First-principles data

Within rev-vdW-DF2, CoCuO₄ (I4₁md) (remark: another spin order may be lower) is found to have a net moment of 1.82 μB/formula unit.

Hf₃Ti₂B₈N (P6̄m2) was studied in r2SCAN meta-GGA, where its net moment equals 0.00 μB/formula unit.

Within r2SCAN+rVV10, 1T-ZrS₂ is found to have a net moment of 0.00 μB/formula unit.

Within r2SCAN meta-GGA, CoNi₄ (R3̄m) is found to have a net moment of 4.79 μB/formula unit.

Within DFT (PBE), L21 MnNi₂Si is found to have a net moment of 3.98 μB/formula unit.

CoPd₂Pt₂Ni₄ (Imm2) was studied in LDA (VWN) (remark: another spin order may be lower), where its net moment equals 5.92 μB/formula unit.

Within r2SCAN+rVV10, Cu₂O₃ (Fdd2) is found to have a net moment of 0.00 μB/formula unit.

Within DFT (PBEsol), Ta₆Mn₄CoPd (I4/mmm) (remark: another spin order may be lower) is found to have a net moment of 1.61 μB/formula unit.

Gd₃Pd₇P₄ (C2/m) was studied in r2SCAN meta-GGA, where its net moment equals 0.00 μB/formula unit.

Within r2SCAN+U, Mn4Sb2O9 (P3c1) is found to have a net moment of 0.00 μB/formula unit.

FeCuSi (Cmcm) was studied in DFT-LDA, where its net moment equals 0.00 μB/formula unit.

ZnPd₂SiO₅ (I4₁/a) was studied in r2SCAN meta-GGA, where its net moment equals 0.00 μB/formula unit.

CaScGeSi (Pmmn) was studied in DFT (PBE), where its net moment equals 0.00 μB/formula unit.

Within MS-PBEl, W₂ReTe₄Se₂ (P3m1) (remark: doubtful) is found to have a net moment of 0.17 μB/formula unit.

HoIrSb (Pnma) was studied in r2SCAN meta-GGA (remark: 4f moments left out), where its net moment equals 0.00 μB/formula unit.

Within r2SCAN meta-GGA, Pd₁₆C (Im3̄m) (remark: the magnetic order is undecided) is found to have a net moment of 2.97 μB/formula unit.